Calculated properties

Formula; Space group; Case; Theory; Result
Na₂PtH₆; Fm-3m, cubic; Pt-on-Na antisite (Pt_Na), in equilibrium with the host's decomposition products; r2SCAN with HSE06 band edges; "formation energy with Fermi level at valence band top (charge +4) 0.53 eV; formation energy with Fermi level at valence band top (charge +2) 0.75 eV; formation energy with Fermi level at valence band top (charge +1) 1.35 eV; formation energy with Fermi level at valence band top (charge 0) 3.65 eV; formation energy with Fermi level at valence band top (charge -1) 6.75 eV; formation energy with Fermi level at valence band top (charge -2) 11.13 eV"
γ-manganese tetraphosphide; -; O replacing P (O_P), 4a site (0.2, 0.25, 0.44), most favorable growth conditions for the defect; r2SCAN with HSE06 band edges; formation energy with Fermi level at valence band top (charge -1) 4.04 eV
MgGeTeO6; P-31c; Mg vacancy, in equilibrium with the phases into which the crystal would decompose; r2SCAN with HSE06 band edges; "formation energy with Fermi level at valence band top (charge +2) 3.55 eV; formation energy with Fermi level at valence band top (charge -1) 7.08 eV; formation energy with Fermi level at valence band top (charge -2) 8.81 eV"
Ag₂GaAlS₄; I-4, tetragonal; vacant S site (Vac_S), under the most favorable growth conditions for the defect; r2SCAN with HSE06 band edges; "formation energy with Fermi level at valence band top (charge +2) 0.27 eV; formation energy with Fermi level at valence band top (charge +1) 2.00 eV; formation energy with Fermi level at valence band top (charge 0) 1.87 eV; formation energy with Fermi level at valence band top (charge -1) 4.03 eV; formation energy with Fermi level at valence band top (charge -2) 6.73 eV"